Computed values

1. LaPd2ScSn2 (P-3m1), 119Sn Mössbauer spectroscopy: r²SCAN Sn isomer shift δ (vs. CaSnO3 or SnO2) 1.71 mm/s, quadrupole splitting ΔE_Q of Sn -0.93 mm/s, principal EFG component V_zz at the Sn site 11.2 ×10²¹ V/m², quadrupole asymmetry parameter for tin 0.00
2. Sn2Sr3 (P4/mbm), 119Sn Mössbauer spectroscopy: r²SCAN Sn isomer shift δ (vs. CaSnO3 or SnO2) 1.98 mm/s
3. YMg2Sn2 (P4/mmm), 119Sn Mössbauer spectrum: r²SCAN Sn isomer shift δ (vs. CaSnO3 or SnO2) 1.96 mm/s, quadrupole splitting ΔE_Q of Sn -0.88 mm/s, principal EFG component V_zz at the Sn site 10.6 ×10²¹ V/m², quadrupole asymmetry parameter for tin 0.00
4. La4SnP2 (I-42d), 119Sn Mössbauer spectrum: r2SCAN+rVV10 Sn isomer shift δ (vs. CaSnO3 or SnO2) 1.91 mm/s, quadrupole splitting ΔE_Q of Sn -0.02 mm/s, principal EFG component V_zz at the Sn site 0.26 ×10²¹ V/m², quadrupole asymmetry parameter for tin 0.00
5. CoSbSn (Pmn21), 119Sn Mössbauer spectroscopy: r²SCAN Sn isomer shift δ (vs. CaSnO3 or SnO2) 2.19 mm/s, quadrupole splitting ΔE_Q of Sn 1.72 mm/s, principal EFG component V_zz at the Sn site -20.6 ×10²¹ V/m²
6. Br4InSnTl (Cmcm), 119Sn Mössbauer spectroscopy: r2SCAN+rVV10 Sn isomer shift δ (vs. CaSnO3 or SnO2) 4.04 mm/s, quadrupole splitting ΔE_Q of Sn 0.04 mm/s, principal EFG component V_zz at the Sn site -0.53 ×10²¹ V/m², quadrupole asymmetry parameter for tin 0.24
7. Zr5Pb3Sn (P63/mcm), 119Sn Mössbauer spectrum: r²SCAN Sn isomer shift δ (vs. CaSnO3 or SnO2) 1.89 mm/s, quadrupole splitting ΔE_Q of Sn -1.47 mm/s, principal EFG component V_zz at the Sn site 17.8 ×10²¹ V/m², quadrupole asymmetry parameter for tin 0.00
8. Al3La3MnSn2 (P-62m), 119Sn Mössbauer spectroscopy: r²SCAN Sn isomer shift δ (vs. CaSnO3 or SnO2) 1.92 mm/s, quadrupole splitting ΔE_Q of Sn 1.51 mm/s, principal EFG component V_zz at the Sn site -18.2 ×10²¹ V/m², quadrupole asymmetry parameter for tin 0.00